Computed values

beta-Al₂TiO₅ (Cmcm), +2% axial strain along [001] at fixed cross-section; GLLB-SC; calculated smallest valence-to-conduction band gap at the same k-point 5.393 eV
monoclinic K₄P₄O₈N₄H₄·4H₂O (P2₁/c); r²SCAN; hole effective mass along the a axis 16 m_e
Nb3Ir (Pm-3n); rev-vdW-DF2; net magnetization 0.00 μB/atom
RbMgVO4 (F-43m); r²SCAN; E_form -2.63 eV atom⁻¹
tetragonal Nb₅Se₄ (niobium selenide) (I4/m); r²SCAN; dNN(Nb–Se) 2.61 Å
monoclinic N1 P1 Sr2 Zn1 (P2₁/m), at T = 300 K; r²SCAN; phonon thermal conductivity (κph) 4.4 W/mK; monoisotopic lattice thermal conductivity 4.5 W/mK; lattice thermal conductivity at a grain size of 100 nm 3.0 W/mK; phononic thermal diffusivity 2.6 mm²/s; CV 1.73 MJ/(m³ K); heat-capacity-weighted anharmonic linewidth (% of frequency) 1.6
cubic TmSb (thulium antimonide) (Fm3̄m); r2SCAN + SOC (remark: The undoped crystal's own electrons and holes change the coefficient by 10 μV/K or more up to 10²¹ per cm³ at 300 K, up to 10²¹ at 600 K and up to 10²¹ at 900 K, and the second set's often at heavier doping and lower temperature too. Those values, of which some even have their sign reversed, hang on the overlap, and on giving electrons and holes the same relaxation time. r2SCAN can close a real gap. In the DFT code and without spin-orbit coupling, HSE06 gives these bands no gap); relaxation-time-normalized electrical conductivity of the undoped crystal at room temperature 120 ×10¹⁸ per Ω m s; relaxation-time-normalized electrical conductivity of the undoped crystal at 600 K 120 ×10¹⁸ per Ω m s; relaxation-time-normalized electrical conductivity of the undoped crystal at 900 K 120 ×10¹⁸ per Ω m s
LaPS (Pnma), at 300 K; r²SCAN (remark: metallic, and in good metals electrons carry most of the heat; the lattice part leaves out scattering by electrons, so may be too high); lattice thermal conductivity along the a axis 3.4 W/mK; κ_lat (b axis) 9.7 W/mK; lattice thermal conductivity along the c axis 7.0 W/mK
trigonal Bi1 Mg1 O6 Te1 (P3̄1c), electrons; HSE06 + SOC; S at carrier concentration 1e+18 cm⁻³ and T = 600 K 5 uV/K; S at carrier concentration 1e+19 cm⁻³ and T = 600 K 5 uV/K; S at carrier concentration 1e+20 cm⁻³ and T = 600 K 4 uV/K; S at carrier concentration 1e+21 cm⁻³ and T = 600 K -10 uV/K
monoclinic Mo1 O7 Te2 (P2₁/c), (011) facet; r²SCAN; surface energy per unit area 0.38 J m-2
orthorhombic TaNiP₂ (tantalum nickel phosphide) (Pnma); r2SCAN + SOC (remark: The undoped crystal's own electrons and holes change the coefficient by 10 μV/K or more up to 10²¹ per cm³ at 300 K, up to 10²¹ at 600 K and up to 10²¹ at 900 K, and the second set's often at heavier doping and lower temperature too. Those values hang on the overlap, and on giving electrons and holes the same relaxation time. r2SCAN can close a real gap); intrinsic c-axis conductivity per unit relaxation time (σc/τ) at room temperature 110 ×10¹⁸ per Ω m s; intrinsic c-axis conductivity per unit relaxation time (σc/τ) at T = 600 K 100 ×10¹⁸ per Ω m s; intrinsic c-axis conductivity per unit relaxation time (σc/τ) at T = 900 K 100 ×10¹⁸ per Ω m s
orthorhombic MnSnSb (manganese tin antimonide) (Fmmm); r²SCAN (remark: metallic, and in good metals electrons carry most of the heat); ratio of bulk to shear moduli (K/G) 2.49; speed of longitudinal sound waves 3.46 km s⁻¹; transverse speed of sound 1.77 km s⁻¹; vm 1.98 km s⁻¹; T_Debye 212 K; minimum lattice thermal conductivity 0.50 W/mK
orthorhombic C3 Eu1 Na3 O9 (Ama2); r²SCAN; magnetisation μ0M 0.36 T
GaS/MoSTe bilayer; r2SCAN+rVV10; areal binding energy 14.8 meV/Å^2; interlayer spacing 3.73 Å; dipole-induced potential step at the interface 0.000657 eV
PdPS4 (P-1); r2SCAN+rVV10; modulus of rigidity (G) 7.1 GPa; Young's modulus 18.4 GPa; Poisson's ratio ν 0.29; calculated density 3.09 g/cm3; modulus of hydrostatic compression 12.7 GPa; universal anisotropic index 5.3
tetragonal Cu1 Fe1 O3 S1 Sr2 (P4/nmm); HSE; net magnetization 0.62 μB/atom
tetragonal Ti₄CrIr₃ intermetallic (P4/mmm); r²SCAN; ε2 at 0.5 eV excluding the intraband (Drude) term 61; ε2 at 0.75 eV excluding the intraband (Drude) term 43; ε2 at 1 eV excluding the intraband (Drude) term 35; ε2 at 1.25 eV excluding the intraband (Drude) term 28; ε2 at 1.5 eV excluding the intraband (Drude) term 27; ε2 at 2 eV excluding the intraband (Drude) term 23
La₂Zr₂O₇ pyrochlore, Zr_{La} defect; r2SCAN with HSE06 band edges (remark: further charges may be stable); 0–0 transition energy for hole capture starting from charge state -3 4.43 eV; Franck–Condon shift for hole capture at charge -3 0.91 eV; average phonon energy for hole capture in charge state -3 40 meV; Huang–Rhys factor (lower bound) for hole capture in the -3 charge state 22.9; emission maximum assuming radiative hole capture by a center of charge -3 3.51 eV
rhombohedral Yb₃Ag₂Al₇ intermetallic (R3̄m); r²SCAN; Yb 5d projected DOS at the Fermi level (states/eV per Yb atom) 0.56; Yb 4f projected DOS at the Fermi level (states/eV per Yb atom) 1.09; Ag 4d projected DOS at the Fermi level (states/eV per Ag atom) 0.045; Al 3p projected DOS at the Fermi level (states/eV per Al atom) 0.28
hexagonal Bi1 Eu1 In1 Sb1 (P6/mmm); PBE+U; net magnetization 0.00 μB/atom
tetragonal Sr₈Mo₈O₂₃ (strontium molybdenum oxide) (I4/mmm), double counting: following, bands: pbesol, kelvin: 600; PBEsol+DMFT at 600 K, paramagnetic; DMFT-calculated electronic gap of the paramagnet 0.0 eV; ratio of the DMFT effective mass to the band mass 1.84; γ_DMFT per f.u. 92.1 mJ/(mol K²); largest dynamically screened local magnetic moment along a single axis in the paramagnetic phase (DMFT) 1.07 Bohr magnetons; largest equal-time local moment ⟨m_z²⟩^(1/2) from dynamical mean-field theory (DMFT) 2.02 Bohr magnetons
KRb3H4Po4 (Imm2); HSE; E_form -0.56 eV atom⁻¹
monoclinic Cs1 Ge1 Se3 Y1 (P2₁/m); r2SCAN+rVV10; E_form -1.45 eV atom⁻¹
tetragonal Cs₄RhO₄ (cesium rhodium oxide) (I4/m); HSE; calculated E_gap 2.52 eV